| crystal | symmetry | case | theory | result |
|---|---|---|---|---|
| MnFe3 | P63/mmc | neutral Mn vacancy, site 2c at 1/3 2/3 0.25, Mn-rich | r²SCAN | unrelaxed formation energy E_f 1.86 eV; ΔM_net 6.7 μ_B |
| monoclinic NiPdSi2 | P21/m | neutral Ni vacancy defect (v_Ni), Ni-rich conditions | r²SCAN | unrelaxed formation energy E_f 2.11 eV; ΔM_net 0.0 μ_B |
| cubic ordered BaZr0.5Ti0.5O3 | Fm-3m | neutral O vacancy defect (v_O), O-rich conditions | r²SCAN | unrelaxed formation energy E_f 6.81 eV |
| Nb2GaC MAX phase | - | neutral C vacancy defect (v_C), C-rich conditions | r²SCAN | unrelaxed formation energy E_f 2.44 eV; ΔM_net 0.0 μ_B |
| Ca3Pt2Ga2 | Pbcm | neutral Ca vacancy, site 8e at 0.36 0.61 0.6, Ca-rich | r²SCAN | unrelaxed formation energy E_f 2.71 eV; ΔM_net 0.0 μ_B |
| Td-WTe2 | - | neutral Te vacancy defect (v_Te), 2a site (0, 0.66, 0.09), Te-rich conditions | r2SCAN+rVV10 | unrelaxed formation energy E_f 2.66 eV; ΔM_net 0.0 μ_B |
| NiAs-type ScTe | - | neutral Sc vacancy defect (v_Sc), Sc-rich conditions | r2SCAN+rVV10 | unrelaxed formation energy E_f 0.51 eV; ΔM_net 0.0 μ_B |
| MoN | P63/mmc | neutral N vacancy, N-rich | r²SCAN | unrelaxed formation energy E_f 1.46 eV; ΔM_net 0.0 μ_B |
| cubic YScZnAl | F-43m | neutral Y vacancy defect (v_Y), Y-rich conditions | r²SCAN | unrelaxed formation energy E_f 2.71 eV; ΔM_net 0.0 μ_B |
| tetragonal La4Si2O7Se3 | I41/amd | neutral O vacancy defect (v_O), 32i site at (0.12, 0.11, 0.04), O-rich conditions | r²SCAN | unrelaxed formation energy E_f 6.24 eV; ΔM_net 0.0 μ_B |
| orthorhombic NbPd2 | Immm | neutral Nb vacancy defect (v_Nb), Nb-rich conditions | r²SCAN | unrelaxed formation energy E_f 2.91 eV; ΔM_net 0.0 μ_B |
| hexagonal Zr5CuSn3 | P63/mcm | neutral Sn vacancy defect (v_Sn), Sn-rich conditions | r²SCAN | unrelaxed formation energy E_f 4.10 eV |
| SrAg4Sb2 | R-3m | neutral Ag vacancy, site 6c at 0 0 0.14, Ag-rich | r²SCAN | unrelaxed formation energy E_f 0.21 eV; ΔM_net 0.0 μ_B |
| hexagonal LaAuSb | P63/mmc | neutral Au vacancy defect (v_Au), Au-rich conditions | r2SCAN+rVV10 | unrelaxed formation energy E_f 1.05 eV |
| orthorhombic La3Mg2Au3Tl | Amm2 | neutral Tl vacancy defect (v_Tl), Tl-rich conditions | r²SCAN | unrelaxed formation energy E_f 1.45 eV |
| epsilon-TiO | - | neutral Ti vacancy defect (v_Ti), under Ti-rich growth conditions, lattice site 2d (1/3, 2/3, 0.5) | r2SCAN+U | unrelaxed formation energy E_f 2.14 eV; ΔM_net 2.3 μ_B |